Computed values

monoclinic Pt4Ni in C2/m, monoclinic was studied in HSE06 (remark: doubtful: the cell isn't fully relaxed), where its unit cell volume (Z = 2) equals 146.1 Å³ and its volume per atom equals 14.61 Å³.
monoclinic RbLuZnWO6 in P21, monoclinic was studied in r²SCANh, where its cell volume V (20 atoms) equals 275.2 Å³.
Within PET-OMat-S (machine-learned potential), tetragonal Ca2TiNiO6 in P4/mmm, tetragonal is found to have a conventional cell volume (10 atoms) of 111.3 Å³.
Within SevenNet-l3i5 (machine-learned potential), orthorhombic SrPdRuGe2 in F222, orthorhombic is found to have a conventional cell volume (20 atoms) of 399.2 Å³.
trigonal ordered In0.5Ga0.5N in P3m1, trigonal was studied in LDA, where its cell volume V (4 atoms) equals 52.89 Å³.
Within PBEsol, monoclinic Ga2STe2 in Cc, monoclinic is found to have a unit cell volume (20 atoms) of 561.8 Å³.
cubic NaLiMg3Te4 in P-43m, cubic was studied in HSEsol, where its volume of the unit cell equals 286.2 Å³ and its number of formula units Z equals 1.
GaAl2SI5 in P-1 was studied in r2SCAN, where its unit cell volume (18 atoms) equals 869.8 Å³.
Within BLYP, cubic ordered InSb0.25As0.75 in P-43m, cubic is found to have a conventional cell volume of 267.4 Å³ and a number of atoms in the cell of 8.
Within PBE, monoclinic Pb3(PO4)2 in Cm, monoclinic is found to have a unit cell volume of 383.5 Å³ and a number of atoms in the cell of 26.
Within PET-OMAD-S (machine-learned potential), tetragonal In2PSb in P-4m2, tetragonal is found to have a conventional cell volume of 118.9 Å³, a number of formula units Z of 1 and a volume per atom of 29.71 Å³.
Within PBEsol, orthorhombic Na4Mg2Zn2SbAs3 in Fmm2, orthorhombic is found to have a cell volume V of 1086 Å³ and a number of formula units Z of 4.